Simulation summary

- GeC3 in P-4m2: GFN1-xTB (tight binding) unit cell volume 34.49 Å³, number of formula units Z 1, volume per atom 8.622 Å³
- ordered Ba1.5Sr1.25Ca0.25Mg in C2/m: PBEsol unit cell volume (32 atoms) 1467 Å³, volume per atom 45.83 Å³
- AgCuO2 in C2: r2SCAN+U unit cell volume 200.2 Å³, number of atoms in the cell 16, volume per atom 12.51 Å³
- WMo2Si6 in C222: MACE-MPA-0 (machine-learned potential) unit cell volume (Z = 2) 241.9 Å³